Calculated properties

Sr₂YCr₃O₈ (space group P4/mmm, tetragonal) | PBE+U | net moment per formula unit: 0.00 μB
Cd₃HgMn₂Te₆ (space group P3m1, trigonal) | r2SCAN+rVV10 (remark: not the ground state) | magnetic moment per formula unit: 10.00 μB
Cd2AlAsS2 (space group Pmn21) | r2SCAN+rVV10 | total magnetic moment: 0.00 μB per formula unit
Pd₂Se₂S (space group Cmc2₁, orthorhombic) | r2SCAN+rVV10 | magnetic moment per formula unit: 0.00 μB
MnOsO₄ (space group I4₁md, tetragonal) | r2SCAN+U | total spin moment: 0.00 μB/formula unit
TiFeI₆ (space group R3, rhombohedral) | B3LYP (remark: another spin order may be lower) | total magnetic moment per formula unit: 4.0 μB
rock salt vanadium mononitride (space group Fm3̄m, cubic) | r2SCAN0 (remark: in its own antiferromagnetic order) | total magnetic moment: 0.00 μB per formula unit
NaCu2Se2 (space group P42/m) | r2SCAN meta-GGA | net magnetic moment: 0.00 μB/formula unit
HfZr₂Mn₉ (space group P3m1, trigonal) | r2SCAN meta-GGA | total spin moment: 0.00 μB per formula unit
TaPtB (space group Cmcm, orthorhombic) | r2SCAN meta-GGA | total magnetic moment per formula unit: 0.00 μB
SrCaRu2O6 (space group I-42m) | vdW-DF-C09 (remark: another spin order may be lower) | total magnetic moment per formula unit: 2.36 μB
alpha-lead monoxide | HSE06+D3 | total magnetic moment: 0.00 μB/formula unit